DFT results

According to DFT-r2SCAN, tetragonal TmAgTe2 has an ordinary refractive index of 3.185 and a n$_c$ of 3.051.
According to r²SCAN + spin-orbit coupling, holes in Cu$_2$ZnGeTe$_4$ in I$\bar{4}$2m, tetragonal (remark: The undoped crystal's own electrons and holes change the coefficient by 10 μV/K or more up to 10²⁰ per cm³ at 300 K, up to 10²⁰ at 600 K and up to 10²⁰ at 900 K, and the second set's often at heavier doping and lower temperature too. Those values, of which some even have their sign reversed, hang on the overlap, and on giving electrons and holes the same relaxation time. r2SCAN can close a real gap. HSE06 gives these bands a gap of 0.22 eV) has a Seebeck coefficient at 900 K and a carrier concentration of 1e+18 cm⁻³ of -3 μV/K, a Seebeck coefficient at 900 K and a carrier concentration of 1e+19 cm⁻³ of 1 μV/K, a Seebeck coefficient at 900 K and a carrier concentration of 1e+20 cm⁻³ of 36 μV/K and a Seebeck coefficient at 900 K and a carrier concentration of 1e+21 cm⁻³ of 93 μV/K.
At the r²SCAN+rVV10 level, the (001) surface of PoTeSe in P21/m shows a surface formation energy of 0.20 J m⁻².
At the DFT-r2SCAN level, Sc3RuPt2 in P4/mmm shows an interband ε$_2$ at 0.5 eV of 57, an interband ε$_2$ at 0.75 eV of 50, an interband ε$_2$ at 1 eV of 40, an interband ε$_2$ at 1.25 eV of 31, an interband ε$_2$ at 1.5 eV of 20 and an interband ε$_2$ at 2 eV of 11.
According to DFT-r2SCAN, MgLa$_2$ in I4/mmm, tetragonal has an a-axis lattice constant of 4.028 Å, a lattice parameter c of 12.29 Å, a theoretical density of 5.031 g/cm³ and a mean distance to the closest neighbouring atom of 3.430 Å.
At the DFT-r2SCAN level, MgZnGa in P$\bar{6}$m2, hexagonal shows a Zn quadrupolar coupling constant C$_Q$ (absolute value) of 20.0 MHz, a highest zero-field quadrupole resonance frequency of the Zn nuclei of 5.99 MHz, an EFG V$_{zz}$ (Ga) of 10.1 ×10²¹ V/m², a Ga quadrupolar asymmetry parameter η$_Q$ of 0.00, a Ga quadrupolar coupling constant C$_Q$ (absolute value) of 41.8 MHz and a highest zero-field quadrupole resonance frequency of the Ga nuclei of 20.9 MHz.
At the r²SCAN+rVV10 level, a-Si–Zr–O–N (40.3 at.% Si, 2.1 at.% Zr, 2.9 at.% O and 54.7 at.% N) (remark: a learned potential made the glass) shows a mass per unit volume of 3.19 g/cm³.
At the r²SCAN+rVV10 level, a tetragonal BaWO$_4$(001)/cubic Cu$_3$TaS$_4$(100) junction shows a shortest interatomic distance across the interface of 2.01 Å.